First-principles data

compound	space group	case	experiment	functional	remark	result
monoclinic InPO$_{4}$·2H$_{2}$O	-	at 300 K	-	DFT-r2SCAN	-	lattice thermal conductivity (c) 2.0 W/(m K)
Fe1 Li4 O6 Sb1	C2	at 300 K	-	r2SCAN+U	-	lattice thermal conductivity (a) 3.1 W/(m K); lattice thermal conductivity (b) 2.9 W/(m K); lattice thermal conductivity (c) 2.4 W/(m K)
NiAs-type BaO	P63/mmc	at 300 K	BaO (Fm-3m): thermal conductivity 3 W/(m K) (ceramic, 298 K)	DFT-r2SCAN	-	lattice thermal conductivity 4.5 W/(m K); isotopically pure lattice thermal conductivity 4.5 W/(m K); lattice thermal conductivity in 100 nm grains 3.7 W/(m K); lattice thermal diffusivity 2.4 mm²/s; isochoric heat capacity 1.88 MJ/(m³ K); heat capacity weighted anharmonic linewidth percent of frequency 4.2
CrZrTaO6	P42nm	at 600 K	-	r2SCAN+U	-	lattice thermal conductivity (a) 4.3 W/(m K); lattice thermal conductivity (b) 4.3 W/(m K); lattice thermal conductivity (c) 4.6 W/(m K)
Lu2 O7 Ti2	C2/m	at 300 K	-	DFT-r2SCAN	-	lattice thermal conductivity (a) 5.9 W/(m K); lattice thermal conductivity (b) 5.5 W/(m K); lattice thermal conductivity (c) 5.7 W/(m K)
Al4 Cd1 S1 Sb4	R3m	at 600 K	-	r2SCAN+rVV10	-	lattice thermal conductivity (a) 6.3 W/(m K); lattice thermal conductivity (b) 6.3 W/(m K); lattice thermal conductivity (c) 3.3 W/(m K)
double perovskite Eu$_{2}$HoTaO$_{6}$	-	at 600 K	-	DFT-r2SCAN	-	lattice thermal conductivity (a) 2.1 W/(m K); lattice thermal conductivity (b) 2.1 W/(m K); lattice thermal conductivity (c) 2.2 W/(m K)
Be1 La3 S7 Sb1	P6$_{3}$	at 600 K	-	DFT-r2SCAN	-	lattice thermal conductivity (a) 0.67 W/(m K); lattice thermal conductivity (b) 0.67 W/(m K); lattice thermal conductivity (c) 0.80 W/(m K)
LaAgOSe	P4/nmm	at 300 K	-	DFT-r2SCAN	-	lattice thermal conductivity 1.8 W/(m K); isotopically pure lattice thermal conductivity 1.8 W/(m K); lattice thermal conductivity in 100 nm grains 1.6 W/(m K); lattice thermal diffusivity 0.93 mm²/s; isochoric heat capacity 1.91 MJ/(m³ K); heat capacity weighted anharmonic linewidth percent of frequency 7.0
As1 Ni1 O6 Rh1	P$\bar{3}$1c	at 300 K	-	r2SCAN+U	-	lattice thermal conductivity 14 W/(m K); isotopically pure lattice thermal conductivity 15 W/(m K); lattice thermal conductivity in 100 nm grains 8.6 W/(m K); lattice thermal diffusivity 4.9 mm²/s; isochoric heat capacity 2.96 MJ/(m³ K); heat capacity weighted anharmonic linewidth percent of frequency 1.3
In1 Mg2 O6 Ta1	R3	at 600 K	-	DFT-r2SCAN	-	lattice thermal conductivity 4.1 W/(m K); isotopically pure lattice thermal conductivity 4.1 W/(m K); lattice thermal conductivity in 100 nm grains 3.1 W/(m K); lattice thermal diffusivity 1.2 mm²/s; isochoric heat capacity 3.42 MJ/(m³ K); heat capacity weighted anharmonic linewidth percent of frequency 3.9
jervisite (NaScSi$_{2}$O$_{6}$)	-	at 600 K	-	DFT-r2SCAN	-	lattice thermal conductivity 2.9 W/(m K); isotopically pure lattice thermal conductivity 2.9 W/(m K); lattice thermal conductivity in 100 nm grains 2.6 W/(m K); lattice thermal diffusivity 0.90 mm²/s; isochoric heat capacity 3.19 MJ/(m³ K); heat capacity weighted anharmonic linewidth percent of frequency 4.4
BaRuCl6	C2/c	at 300 K	-	r2SCAN+rVV10	-	lattice thermal conductivity (a) 1.1 W/(m K); lattice thermal conductivity (b) 0.79 W/(m K); lattice thermal conductivity (c) 0.99 W/(m K)
In1 Mo1 O4	P2$_{1}$/c	at 300 K	-	r2SCAN+U	-	lattice thermal conductivity 5.6 W/(m K); isotopically pure lattice thermal conductivity 5.7 W/(m K); lattice thermal conductivity in 100 nm grains 4.0 W/(m K); lattice thermal diffusivity 2.1 mm²/s; isochoric heat capacity 2.63 MJ/(m³ K); heat capacity weighted anharmonic linewidth percent of frequency 1.7
Al6 Ge5	R$\bar{3}$c	at 300 K	-	DFT-r2SCAN	-	lattice thermal conductivity 6.5 W/(m K); isotopically pure lattice thermal conductivity 6.6 W/(m K); lattice thermal conductivity in 100 nm grains 2.8 W/(m K); lattice thermal diffusivity 3.4 mm²/s; isochoric heat capacity 1.88 MJ/(m³ K); heat capacity weighted anharmonic linewidth percent of frequency 1.9
P5 Pr1	P2$_{1}$/m	at 300 K	-	DFT-r2SCAN	-	lattice thermal conductivity 6.1 W/(m K); isotopically pure lattice thermal conductivity 6.1 W/(m K); lattice thermal conductivity in 100 nm grains 3.6 W/(m K); lattice thermal diffusivity 3.8 mm²/s; isochoric heat capacity 1.62 MJ/(m³ K); heat capacity weighted anharmonic linewidth percent of frequency 1.0
Al1 N3 Si1 Sr1	P2$_{1}$	at 600 K	-	DFT-r2SCAN	-	lattice thermal conductivity 8.6 W/(m K); isotopically pure lattice thermal conductivity 8.6 W/(m K); lattice thermal conductivity in 100 nm grains 5.0 W/(m K); lattice thermal diffusivity 2.9 mm²/s; isochoric heat capacity 2.98 MJ/(m³ K); heat capacity weighted anharmonic linewidth percent of frequency 1.9
Pt1 Ru1 Sb2 Zr2	I$\bar{4}$2d	at 300 K	-	DFT-r2SCAN	-	lattice thermal conductivity 11 W/(m K); isotopically pure lattice thermal conductivity 12 W/(m K); lattice thermal conductivity in 100 nm grains 6.4 W/(m K); lattice thermal diffusivity 6.1 mm²/s; isochoric heat capacity 1.85 MJ/(m³ K); heat capacity weighted anharmonic linewidth percent of frequency 0.37
SrCaCdP2	Cmc21	at 600 K	-	r2SCAN+rVV10	-	lattice thermal conductivity 1.4 W/(m K); isotopically pure lattice thermal conductivity 1.4 W/(m K); lattice thermal conductivity in 100 nm grains 1.1 W/(m K); lattice thermal diffusivity 0.85 mm²/s; isochoric heat capacity 1.65 MJ/(m³ K); heat capacity weighted anharmonic linewidth percent of frequency 4.7
BaErCuSe3	Cmcm	at 300 K	-	r2SCAN+rVV10	-	lattice thermal conductivity 2.4 W/(m K); isotopically pure lattice thermal conductivity 2.4 W/(m K); lattice thermal conductivity in 100 nm grains 1.7 W/(m K); lattice thermal diffusivity 1.5 mm²/s; isochoric heat capacity 1.60 MJ/(m³ K); heat capacity weighted anharmonic linewidth percent of frequency 2.1
Mn1 O8 Sr4 Ti1	Cmmm	at 300 K	-	r2SCAN+U	-	lattice thermal conductivity 7.5 W/(m K); isotopically pure lattice thermal conductivity 7.6 W/(m K); lattice thermal conductivity in 100 nm grains 5.0 W/(m K); lattice thermal diffusivity 3.0 mm²/s; isochoric heat capacity 2.55 MJ/(m³ K); heat capacity weighted anharmonic linewidth percent of frequency 2.2
Ga1 In1 Mn1 S4	R3m	at 300 K	-	r2SCAN+rVV10	metallic, and in good metals electrons carry most of the heat; the lattice part leaves out scattering by electrons, so may be too high	lattice thermal conductivity (a) 6.3 W/(m K); lattice thermal conductivity (b) 6.3 W/(m K); lattice thermal conductivity (c) 1.5 W/(m K)
BaCeN2	P63/mmc	at 300 K	-	DFT-r2SCAN	-	lattice thermal conductivity 3.0 W/(m K); isotopically pure lattice thermal conductivity 3.0 W/(m K); lattice thermal conductivity in 100 nm grains 2.5 W/(m K); lattice thermal diffusivity 1.5 mm²/s; isochoric heat capacity 2.04 MJ/(m³ K); heat capacity weighted anharmonic linewidth percent of frequency 5.5
BaCdSbF	P4/nmm	at 300 K	-	r2SCAN+rVV10	-	lattice thermal conductivity (a) 2.9 W/(m K); lattice thermal conductivity (b) 2.9 W/(m K); lattice thermal conductivity (c) 1.8 W/(m K)